Computed values

Compound; Space group; Functional; Remark; Result
Sc3AlO6; R3; MACE-MPA-0 (machine-learned potential); -; unit-cell volume (hexagonal axes, Z = 3) 331.8 Å³
triclinic Cd₂HgSeTe₂; No. 1; PBEsol0; -; "unit-cell volume 190.7 Å³; number of atoms in the cell 6"
cubic NaBaTiBiO₆; No. 216; PBE; -; unit-cell volume (Z = 4) 547.8 Å³
hexagonal CoRh; No. 187; MACE-MPA-0 (machine-learned potential); -; unit-cell volume (2 atoms) 25.78 Å³
cubic Ba₃AsCl₃; No. 221; r²SCAN+rVV10; -; "unit-cell volume 264.5 Å³; number of formula units Z 1"
monoclinic PtNi₅; No. 12; MACE-MPA-0 (machine-learned potential); -; "unit-cell volume 141.8 Å³; number of atoms in the cell 12; volume per atom 11.82 Å³"
orthorhombic Ba₃GaN₃; No. 63; r2SCAN; -; unit-cell volume (28 atoms) 609.0 Å³
CdHgS2; Pna21; Stillinger-Weber (force field); -; unit-cell volume (16 atoms) 399.7 Å³
triclinic Lu₃AgO₆; No. 2; r²SCAN+rVV10; -; "unit-cell volume 126.5 Å³; number of atoms in the cell 10"
monoclinic Ga₂NbSbO₈; No. 8; r2SCAN; -; "unit-cell volume 297.8 Å³; number of formula units Z 2"
tetragonal Zr₂NiSi₄Te₂; No. 139; r2SCAN; -; unit-cell volume (18 atoms) 357.3 Å³
trigonal ScGa₂N₃; No. 156; LDA; -; "unit-cell volume 143.3 Å³; number of formula units Z 2"
tetragonal CaRh₂B₂O; No. 139; r2SCAN; -; "unit-cell volume 144.8 Å³; number of formula units Z 2"
tetragonal LiPdAu₆; No. 139; PBEsol; -; unit-cell volume (Z = 2) 258.4 Å³
ScCo2Sn; Fm-3m; HISS; doubtful; unit-cell volume (16 atoms) 262.2 Å³
Nb2RuSi2; C2/m; r2SCAN; -; "unit-cell volume (20 atoms) 303.6 Å³; volume per atom 15.18 Å³"
LaCo2Sb2; Fmmm; r²SCAN+rVV10; -; "unit-cell volume (20 atoms) 405.7 Å³; volume per atom 20.28 Å³"
BaAl2Cd2; I4/mmm; HSE06; -; "unit-cell volume 260.6 Å³; number of atoms in the cell 10; volume per atom 26.06 Å³"
monoclinic Bi₂Sb₂Se₃Te₃; No. 8; PBE; -; "unit-cell volume 665.8 Å³; number of formula units Z 2"
orthorhombic Fe₃Co₄Mn₅; No. 47; PBE; doubtful; "unit-cell volume 130.6 Å³; number of formula units Z 1"
Rb17CuC18O18N18; C2; r2SCAN; -; "unit-cell volume 2349 Å³; number of atoms in the cell 144"
monoclinic HfSn₂S₄Se₂; No. 8; HSE06+D3(BJ); -; "unit-cell volume 409.1 Å³; number of atoms in the cell 18"
tetragonal praseodymium oxyiodide (PrOI); No. 129; r²SCAN+rVV10; -; unit-cell volume (Z = 2) 155.2 Å³
ZrMn2; P63/mmc; r2SCAN; -; "unit-cell volume (Z = 4) 199.4 Å³; volume per atom 16.62 Å³"